Simulation summary

Eu1 I4 K2 in Pbam was studied in r2SCAN+rVV10, where its energy separation between the spin-up and spin-down valence band maxima equals 2.71 eV and its opposite-spin CBM relative to the overall CBM equals 0.34 eV.
Within r2SCAN with HSE06's shift, melt-quenched amorphous GeSiAsTe (atomic ratio Ge:Si:As:Te = 14:14:8:64) (remark: a learned potential made the glass) is found to have a refractive index n at λ = 1550 nm of 3.754.
Fd-3m LaPt2(111) on R-3c IrF3(01-12) was studied in r2SCAN+rVV10, where its minimum interfacial distance equals 2.50 Å and its interface dipole barrier equals -5.16 eV.
Within r2SCAN+rVV10, Dy1 S4 Tb1 Tl2 in P2/m is found to have an electron effective mass mn* (density of states) of 1.9 m₀, an effective DOS Nc (T = 300 K) of 6.4e+19 cm^-3, an energy separation to the next conduction band of 0.02 eV, a hole effective mass of 0.36 m₀, a density of states effective mass of holes of 0.40 m₀ and a valence-band effective DOS at 300 K of 6.3e+18 cm^-3.
Within r2SCAN + spin-orbit coupling, Al4 Co1 Pr1 in Pmma (remark: The undoped crystal's own electrons and holes change the coefficient by 10 μV/K or more up to 10²¹ per cm³ at 300 K, up to 10²¹ at 600 K and up to 10²¹ at 900 K, and the second set's often at heavier doping and lower temperature too. Those values, of which some even have their sign reversed, hang on the overlap, and on giving electrons and holes the same relaxation time. In the DFT code and without spin-orbit coupling, HSE06 gives these bands no gap) is found to have an electrical conductivity per relaxation time σ/τ of the undoped material at 300 K of 75 ×10¹⁸ per Ω m s, an electrical conductivity per relaxation time σ/τ of the undoped material at 600 K of 80 ×10¹⁸ per Ω m s and an electrical conductivity per relaxation time σ/τ of the undoped material at 900 K of 86 ×10¹⁸ per Ω m s.
Within r²SCAN, the (0001) surface of Mg2Rh3Te in P-3m1 (ending in Rh over Te and, on the other side, ending in Mg over Rh) is found to have an average surface energy of the two slab faces of 1.11 J/m^2 and an average tensile surface stress (τ11 + τ22)/2 of 1.5 N/m.
A neutral Mg-site vacancy (site 3 of 3) in Mg6 O8 V1 Zn1 in P4/mmm (periodic cell with 32 atoms) was studied in HSEsol, where its calculated largest eigenvalue gap in the neighborhood of the Fermi level equals 2.605 eV, its calculated electronic gap between occupied and empty levels equals 2.605 eV, its total magnetization of the cell equals 4 μB and its maximum site-projected spin moment equals 1.612 μB.
TiCoIrZn in F-43m was studied in r²SCAN, where its maximum spin moment within an atomic sphere equals 1.14 μB.
Within r²SCAN, cubic double perovskite barium zinc tungstate is found to have a VB1–VB2 splitting of 0.00 eV.
A random alloy of ZnTi0.5Ge0.5O3 in R-3 was studied in HSE, where its calculated fundamental gap including spin–orbit effects equals 4.86 eV.
A (110) film of NbNi2Sn (about 11 Å thick, with Al for the outermost Sn) was studied in r²SCAN, where its E_vac − EF equals 4.46 eV.
Within r²SCAN, Fe2 H6 Hf1 Th1 in R-3m is found to have a pressure derivative of the band gap of 1.7 meV/GPa, a calculated band gap volume deformation potential of -0.24 eV, a calculated direct band gap deformation potential ∂Eg,dir/∂ln V of -0.32 eV and a modulus of hydrostatic compression of 144 GPa.
K3 O3 Ru1 in Cmcm was studied in r²SCAN, where its me*[001] equals 13 m₀ and its electron effective mass along the a axis equals 28 m₀.
Within HSE, the heazlewoodite-type trinickel diselenide(0001) surface (19.0 Å thick layer) is found to have a D(E) averaged from about 0.2 eV below to about 0.2 eV above EF of 0.390 states/eV per atom.
Electrons in BeCdGe2As4 in I-4 was studied in r2SCAN + spin-orbit coupling (remark: The undoped crystal's own electrons and holes change the coefficient by 10 μV/K or more up to 10¹⁹ per cm³ at 900 K, and the second set's often at heavier doping and lower temperature too. Those values hang on the gap, and on giving electrons and holes the same relaxation time. r2SCAN usually makes a gap too narrow. HSE06 gives these bands a gap of 0.91 eV), where its largest ratio of power factor to scattering time at 300 K with a thermopower of at least 100 μV/K in magnitude equals 4.3 ×10¹⁰ W/(m K² s) and its largest ratio of power factor to scattering time at 600 K with a thermopower of at least 100 μV/K in magnitude equals 14 ×10¹⁰ W/(m K² s).
Br2 La1 O2 Pu1 in P4mm was studied in r2SCAN+rVV10, where its absolute value of the spin moment μS at the Pu site (SOC included) equals 4.21 μB and its total spin magnetic moment with spin-orbit coupling equals 4.84 μB per formula unit.